r2SCAN+U gives the rubidium manganese uranium oxide Rb2MnU3O12 in R-3m, rhombohedral a Vzz at the Rb nucleus of 0.33 ×10²¹ V/m², a Rb quadrupolar asymmetry parameter ηQ of 0.00, a magnitude of the Rb quadrupole coupling constant of 1.07 MHz, a highest-frequency Rb NQR line of 0.537 MHz, a Vzz at the Mn nucleus of 0.44 ×10²¹ V/m² and a Mn quadrupolar asymmetry parameter ηQ of 0.02.
r2SCAN+rVV10 with HSE06 band edges gives Fm-3m BaF2(111) on P-3m1 Pd3P2S8(0001) a VBO (film relative to the substrate) of -1.84 eV and a CBO (film relative to the substrate) of 4.47 eV.
HSE06 gives the titanium tin oxide Ti3SnO8 in Immm, orthorhombic a calculated Eg^dir of 3.38 eV, a calculated electronic band gap Eg with SOC included of 3.38 eV and a calculated smallest direct gap including spin–orbit coupling (SOC) of 3.38 eV.
PBEsol predicts that the (010) face of intermetallic BaAg5Zn2 in Immm, orthorhombic (film thickness 3.8 Å) has a calculated energy gap of 0.00 eV.
r2SCAN predicts that the niobium gold boride Nb2AuB2 in Cmmm, orthorhombic has a Vzz at the Nb nucleus of -5.05 ×10²¹ V/m², a Nb quadrupolar asymmetry parameter ηQ of 0.91, a magnitude of the Nb quadrupole coupling constant of 39.1 MHz and a highest-frequency Nb NQR line of 6.06 MHz.
r2SCAN gives the tantalum manganese ruthenium silicide TaMnRuSi in F-43m, cubic a bulk modulus divided by modulus of rigidity of 2.03, a compressional wave velocity of 6.31 km/s, a transverse acoustic velocity of 3.44 km/s, an average acoustic velocity of 3.84 km/s, a θD of 482 K and a lower limit of lattice thermal conductivity of 1.3 W/m-K.
LDA predicts that Heusler TiCo2Al (remark: doubtful) has an atomic volume of 11.6 Å³ per atom.
PBEsol+D3(BJ) gives an atomically thin sheet of SbSeCl in R-3m, rhombohedral (number of layers: 2) a surface EA of 4.64 eV.